Calculated properties

IrBa [Pnma, #62] / DFT-r2SCAN / conventional cell volume (8 atoms): 245.3 Å³
HfZr4In [P2/m] / PET-OMat-S (machine-learned potential) / conventional cell volume (6 atoms): 136.0 Å³
AlMn4Ta [F-43m, #216] / DFT-r2SCAN / conventional cell volume (Z = 4): 318.2 Å³ / volume per atom: 13.26 Å³
Cr2Ge [Pnma, #62] / DFT-r2SCAN / conventional cell volume: 175.4 Å³ / number of atoms in the cell: 12
SnS2 [Pnnm] / vdW-DF-C09 (remark: doubtful: it relaxed to a cell whose proportions differ from the given one's by over 8%) / conventional cell volume (Z = 2): 147.5 Å³
CdPb2S3 [Cmcm, #63] / PET-MAD-S 1.6 (machine-learned potential) / conventional cell volume (24 atoms): 593.5 Å³
ordered Ba0.5Sr0.5TiO3 [Pm, #6] / rigid-ion Morse (force field) (remark: doubtful) / conventional cell volume: 124.5 Å³ / number of atoms in the cell: 10
LaCo2B2 [I4/mmm] / optB88-vdW / conventional cell volume (Z = 2): 132.5 Å³
BaTe3O7 [P21/c] / DFT-r2SCAN / conventional cell volume (Z = 4): 732.6 Å³
WZnBa2O6 [Fm-3m, #225] / DFT-r2SCAN / conventional cell volume: 538.4 Å³ / number of formula units Z: 4
β-Li3N / CHGNet 0.3.0+D3(BJ) (machine-learned potential) / conventional cell volume: 64.41 Å³ / number of formula units Z: 2 / volume per atom: 8.052 Å³
Y4O5 [C2, #5] / DFT-r2SCAN / conventional cell volume: 1205 Å³ / number of formula units Z: 8 / volume per atom: 16.74 Å³
HfZr4O10 [R-3m] / MACE-MPA-0 (machine-learned potential) / conventional cell volume (hexagonal axes): 509.7 Å³ / number of formula units Z: 3
Cd2Mg2CsAs3 [P4mm, #99] / WC / conventional cell volume (8 atoms): 212.7 Å³
3C-SiC [F-43m, #216] / DFT (LDA) / conventional cell volume: 81.12 Å³ / number of formula units Z: 4
Li3Co2Fe2O8 [C2/m] / r²SCAN+U / conventional cell volume: 265.2 Å³ / number of atoms in the cell: 30 / volume per atom: 8.840 Å³
Cd2K2STe2 [C2/m, #12] / PET-OMAD-S (machine-learned potential) / conventional cell volume: 454.8 Å³ / number of formula units Z: 2
PtY2B10 [Pbam, #55] / DFT-r2SCAN / conventional cell volume: 268.3 Å³ / number of formula units Z: 2 / volume per atom: 10.32 Å³
Sn3Ge5 [Amm2, #38] / DFT-PBE / conventional cell volume: 457.4 Å³ / number of formula units Z: 2 / volume per atom: 28.59 Å³
BiSbAsTe3SI [R3m, #160] / rev-vdW-DF2 / conventional cell volume (hexagonal axes, Z = 3): 754.3 Å³ / volume per atom: 31.43 Å³
Ag4ZnP12 [P21] / DFT-r2SCAN / conventional cell volume: 646.7 Å³ / number of atoms in the cell: 34
CaAu4In2 [I4/mmm] / PET-OMat-S (machine-learned potential) / conventional cell volume (14 atoms): 298.5 Å³ / volume per atom: 21.32 Å³
AlNiRuTa [P4mm, #99] / DFT-PBE / conventional cell volume: 56.96 Å³ / number of atoms in the cell: 4
trigonal Se [P3221, #154] / DFT (LDA) (remark: doubtful: it relaxed to a cell whose proportions differ from the given one's by over 8%) / conventional cell volume (3 atoms): 68.75 Å³ / volume per atom: 22.92 Å³
InSe [C2/m, #12] / rev-vdW-DF2 / conventional cell volume: 241.5 Å³ / number of atoms in the cell: 8
Rb2GeBr2Cl2 [Fmm2] / r²SCAN+rVV10 / conventional cell volume (28 atoms): 926.0 Å³
CuRhSnS4 [Imma] / DFT-r2SCAN / conventional cell volume: 522.8 Å³ / number of formula units Z: 4
Ag5Pt3 [Pm, #6] / DFT-PBEsol / conventional cell volume (8 atoms): 127.2 Å³
AgGe2Te3 [Immm, #71] / r²SCAN+rVV10 / conventional cell volume: 302.0 Å³ / number of formula units Z: 2 / volume per atom: 25.17 Å³
WTaCAl [R3m, #160] / MACE-MPA-0 (machine-learned potential) / conventional cell volume (hexagonal axes, Z = 3): 171.0 Å³
ThMgBa2Se5 [Cmc21, #36] / r²SCAN+rVV10 / conventional cell volume (36 atoms): 1080 Å³
GdZn2 [Fd-3m, #227] / PET-OMat-S (machine-learned potential) / conventional cell volume: 471.0 Å³ / number of formula units Z: 8